First-principles data

| Formula | Symmetry | Functional | B0 [GPa] |
|---|---|---|---|
| Cs4UO5 | I4/m | r2SCAN+rVV10 | 21 |